First-principles data

ScYTeS (R3m, rhombohedral) / DFT-r2SCAN / Vzz(Y): 0.01 ×10²¹ V/m² / Vzz(Sc): -0.07 ×10²¹ V/m² / asymmetry parameter of the electric field gradient at Sc: 0.00 / Sc quadrupolar coupling constant CQ (absolute value): 0.390 MHz / highest zero-field quadrupole resonance frequency of the Sc nuclei: 0.084 MHz / Vzz(Te): 6.95 ×10²¹ V/m²
K4Y3ThS8 (R-3m) / r²SCAN+rVV10 / Vzz(Y): 1.61 ×10²¹ V/m² / asymmetry parameter of the electric field gradient at Y: 0.88 / Vzz(Th): 11.3 ×10²¹ V/m² / asymmetry parameter of the electric field gradient at Th: 0.00 / Th quadrupolar coupling constant CQ (absolute value): 846 MHz / highest zero-field quadrupole resonance frequency of the Th nuclei: 254 MHz
Tb2CuS2O14Te2 (P-1, triclinic) / r²SCAN+U / Vzz(S): -1.83 ×10²¹ V/m² / asymmetry parameter of the electric field gradient at S: 0.95 / S quadrupolar coupling constant CQ (absolute value): 3.06 MHz / highest zero-field quadrupole resonance frequency of the S nuclei: 1.75 MHz
ThLiRbCl6 (P-31c, trigonal) / r²SCAN+rVV10 / Vzz(Cl): -2.22 ×10²¹ V/m² / asymmetry parameter of the electric field gradient at Cl: 0.98 / Cl quadrupolar coupling constant CQ (absolute value): 4.38 MHz / highest zero-field quadrupole resonance frequency of the Cl nuclei: 2.51 MHz
HfRhAu (P4/nmm) / DFT-r2SCAN / Vzz(Hf): 7.73 ×10²¹ V/m² / asymmetry parameter of the electric field gradient at Hf: 0.00 / Hf quadrupolar coupling constant CQ (absolute value): 630 MHz / highest zero-field quadrupole resonance frequency of the Hf nuclei: 135 MHz / Vzz(Rh): -12.0 ×10²¹ V/m² / asymmetry parameter of the electric field gradient at Rh: 0.00
Ir5Ti4Mg (P4/mmm, tetragonal) / DFT-r2SCAN / Vzz(Mg): -0.10 ×10²¹ V/m² / asymmetry parameter of the electric field gradient at Mg: 0.00 / Mg quadrupolar coupling constant CQ (absolute value): 0.474 MHz / highest zero-field quadrupole resonance frequency of the Mg nuclei: 0.142 MHz
ordered Mg0.75Zn0.25S (P-43m, cubic) / DFT-r2SCAN / Vzz(Mg): 0.32 ×10²¹ V/m² / asymmetry parameter of the electric field gradient at Mg: 0.00 / Mg quadrupolar coupling constant CQ (absolute value): 1.55 MHz / highest zero-field quadrupole resonance frequency of the Mg nuclei: 0.466 MHz / Vzz(Zn): 0.00 ×10²¹ V/m² / Vzz(S): 4.19 ×10²¹ V/m²
ZnRhRuY2 (Imm2, orthorhombic) / DFT-r2SCAN / Vzz(Rh): -12.8 ×10²¹ V/m² / asymmetry parameter of the electric field gradient at Rh: 0.71 / Vzz(Zn): 9.08 ×10²¹ V/m² / asymmetry parameter of the electric field gradient at Zn: 0.46 / Zn quadrupolar coupling constant CQ (absolute value): 26.8 MHz / highest zero-field quadrupole resonance frequency of the Zn nuclei: 7.74 MHz
NiSr2Ge2 (C2/m, monoclinic) / DFT-r2SCAN / Vzz(Ni): -0.97 ×10²¹ V/m² / asymmetry parameter of the electric field gradient at Ni: 0.62 / Ni quadrupolar coupling constant CQ (absolute value): 3.78 MHz / highest zero-field quadrupole resonance frequency of the Ni nuclei: 2.01 MHz
GaAg3La2 (Imm2, orthorhombic) / DFT-r2SCAN / Vzz(Ga): 8.78 ×10²¹ V/m² / asymmetry parameter of the electric field gradient at Ga: 0.50 / Ga quadrupolar coupling constant CQ (absolute value): 36.3 MHz / highest zero-field quadrupole resonance frequency of the Ga nuclei: 18.9 MHz
Ni5Nb(PO4)6 (R3) / r²SCAN+U / Vzz(Nb): -1.52 ×10²¹ V/m² / asymmetry parameter of the electric field gradient at Nb: 0.00 / Nb quadrupolar coupling constant CQ (absolute value): 11.7 MHz / highest zero-field quadrupole resonance frequency of the Nb nuclei: 1.96 MHz
BaSb2O6 (Fddd) / DFT-r2SCAN / Vzz(Ba): -7.78 ×10²¹ V/m² / asymmetry parameter of the electric field gradient at Ba: 0.56 / Ba quadrupolar coupling constant CQ (absolute value): 44.4 MHz / highest zero-field quadrupole resonance frequency of the Ba nuclei: 23.3 MHz / Vzz(Sb): 6.37 ×10²¹ V/m² / asymmetry parameter of the electric field gradient at Sb: 0.76
Zr2OS3 (C2/m) / DFT-r2SCAN / Vzz(O): 1.84 ×10²¹ V/m² / asymmetry parameter of the electric field gradient at O: 0.59 / O quadrupolar coupling constant CQ (absolute value): 1.14 MHz / highest zero-field quadrupole resonance frequency of the O nuclei: 0.322 MHz
Ba3SeS2 (C2/c, monoclinic) / r²SCAN+rVV10 / Vzz(Se): 0.63 ×10²¹ V/m² / asymmetry parameter of the electric field gradient at Se: 0.23
GaZrHf2N (Cmcm, orthorhombic) / DFT-r2SCAN / Vzz(Hf): 10.2 ×10²¹ V/m² / asymmetry parameter of the electric field gradient at Hf: 0.17 / Hf quadrupolar coupling constant CQ (absolute value): 829 MHz / highest zero-field quadrupole resonance frequency of the Hf nuclei: 177 MHz / Vzz(Zr): 12.7 ×10²¹ V/m² / asymmetry parameter of the electric field gradient at Zr: 0.14
Ni4La2GeSi3 (P-4m2, tetragonal) / DFT-r2SCAN / Vzz(La): 4.79 ×10²¹ V/m² / asymmetry parameter of the electric field gradient at La: 0.18 / La quadrupolar coupling constant CQ (absolute value): 23.9 MHz / highest zero-field quadrupole resonance frequency of the La nuclei: 5.09 MHz / Vzz(Ge): -11.0 ×10²¹ V/m² / asymmetry parameter of the electric field gradient at Ge: 0.00
Al3GaSc3 (Imm2, orthorhombic) / DFT-r2SCAN / Vzz(Ga): 6.49 ×10²¹ V/m² / asymmetry parameter of the electric field gradient at Ga: 0.24 / Ga quadrupolar coupling constant CQ (absolute value): 26.8 MHz / highest zero-field quadrupole resonance frequency of the Ga nuclei: 13.5 MHz
GaCr4C2S (P-6m2, hexagonal) / DFT-r2SCAN / Vzz(Ga): -15.8 ×10²¹ V/m² / asymmetry parameter of the electric field gradient at Ga: 0.00 / Ga quadrupolar coupling constant CQ (absolute value): 65.4 MHz / highest zero-field quadrupole resonance frequency of the Ga nuclei: 32.7 MHz / Vzz(C): 0.24 ×10²¹ V/m² / asymmetry parameter of the electric field gradient at C: 0.00
C4H3KO4 (Pbcm, orthorhombic) / r²SCAN+rVV10 / Vzz(K): 1.46 ×10²¹ V/m² / asymmetry parameter of the electric field gradient at K: 0.00 / K quadrupolar coupling constant CQ (absolute value): 2.13 MHz / highest zero-field quadrupole resonance frequency of the K nuclei: 1.06 MHz
Hf2RbBr9 (P2/c, monoclinic) / r²SCAN+rVV10 / Vzz(Rb): 0.82 ×10²¹ V/m² / asymmetry parameter of the electric field gradient at Rb: 0.28 / Rb quadrupolar coupling constant CQ (absolute value): 2.66 MHz / highest zero-field quadrupole resonance frequency of the Rb nuclei: 1.35 MHz / Vzz(Hf): 4.16 ×10²¹ V/m² / asymmetry parameter of the electric field gradient at Hf: 0.57
NaLaS2O8 (P-1, triclinic) / DFT-r2SCAN / Vzz(Na): 0.58 ×10²¹ V/m² / asymmetry parameter of the electric field gradient at Na: 0.55 / Na quadrupolar coupling constant CQ (absolute value): 1.46 MHz / highest zero-field quadrupole resonance frequency of the Na nuclei: 0.764 MHz / Vzz(La): -3.19 ×10²¹ V/m² / asymmetry parameter of the electric field gradient at La: 0.91
FrBaNbS4 (P21/m) / r²SCAN+rVV10 / Vzz(Fr): 9.50 ×10²¹ V/m² / asymmetry parameter of the electric field gradient at Fr: 0.04 / Vzz(Ba): -7.91 ×10²¹ V/m² / asymmetry parameter of the electric field gradient at Ba: 0.75 / Ba quadrupolar coupling constant CQ (absolute value): 45.1 MHz / highest zero-field quadrupole resonance frequency of the Ba nuclei: 24.6 MHz
Sn4ZnPd3La2 (P-4m2, tetragonal) / DFT-r2SCAN / Vzz(La): 5.45 ×10²¹ V/m² / asymmetry parameter of the electric field gradient at La: 0.53 / La quadrupolar coupling constant CQ (absolute value): 27.1 MHz / highest zero-field quadrupole resonance frequency of the La nuclei: 5.64 MHz / Vzz(Zn): -2.60 ×10²¹ V/m² / asymmetry parameter of the electric field gradient at Zn: 0.00
ZnCuMg4 (I422, tetragonal) / DFT-r2SCAN / Vzz(Mg): 1.11 ×10²¹ V/m² / asymmetry parameter of the electric field gradient at Mg: 0.88 / Mg quadrupolar coupling constant CQ (absolute value): 5.32 MHz / highest zero-field quadrupole resonance frequency of the Mg nuclei: 1.44 MHz / Vzz(Cu): -2.06 ×10²¹ V/m² / asymmetry parameter of the electric field gradient at Cu: 0.00
Li4CaB2O6 (Pnnm, orthorhombic) / DFT-r2SCAN / Vzz(Ca): 2.68 ×10²¹ V/m² / asymmetry parameter of the electric field gradient at Ca: 0.15 / Ca quadrupolar coupling constant CQ (absolute value): 2.64 MHz / highest zero-field quadrupole resonance frequency of the Ca nuclei: 0.565 MHz / Vzz(B): 2.71 ×10²¹ V/m² / asymmetry parameter of the electric field gradient at B: 0.07
C17H14FeO3 (P-1, triclinic) / r²SCAN+rVV10 / Vzz(Fe): -8.00 ×10²¹ V/m² / asymmetry parameter of the electric field gradient at Fe: 0.38
ordered Ag3In0.8Ga0.2 (P4/mmm, tetragonal) / DFT-r2SCAN / Vzz(Ga): 0.72 ×10²¹ V/m² / asymmetry parameter of the electric field gradient at Ga: 0.00 / Ga quadrupolar coupling constant CQ (absolute value): 2.99 MHz / highest zero-field quadrupole resonance frequency of the Ga nuclei: 1.50 MHz
Al4Au2LaSi (P4/nmm, tetragonal) / DFT-r2SCAN / Vzz(La): 10.9 ×10²¹ V/m² / asymmetry parameter of the electric field gradient at La: 0.00 / La quadrupolar coupling constant CQ (absolute value): 54.4 MHz / highest zero-field quadrupole resonance frequency of the La nuclei: 11.7 MHz / Vzz(Al): 1.49 ×10²¹ V/m² / asymmetry parameter of the electric field gradient at Al: 0.55
Rh3BaB2 (P6/mmm, hexagonal) / DFT-r2SCAN / Vzz(B): 0.20 ×10²¹ V/m² / asymmetry parameter of the electric field gradient at B: 0.00 / B quadrupolar coupling constant CQ (absolute value): 0.195 MHz / highest zero-field quadrupole resonance frequency of the B nuclei: 0.097 MHz
tetragonal YOF (P4/nmm, tetragonal) / DFT-r2SCAN / Vzz(F): -0.46 ×10²¹ V/m² / asymmetry parameter of the electric field gradient at F: 0.00
Tc3CsSe4Br2 (P21/c, monoclinic) / r²SCAN+rVV10 / Vzz(Cs): -5.20 ×10²¹ V/m² / asymmetry parameter of the electric field gradient at Cs: 0.84 / Cs quadrupolar coupling constant CQ (absolute value): 0.431 MHz / highest zero-field quadrupole resonance frequency of the Cs nuclei: 0.085 MHz
Mg2SbN (P63/mmc, hexagonal) / DFT-r2SCAN / Vzz(Mg): 1.76 ×10²¹ V/m² / asymmetry parameter of the electric field gradient at Mg: 0.00 / Mg quadrupolar coupling constant CQ (absolute value): 8.49 MHz / highest zero-field quadrupole resonance frequency of the Mg nuclei: 2.55 MHz / Vzz(Sb): -52.4 ×10²¹ V/m² / asymmetry parameter of the electric field gradient at Sb: 0.00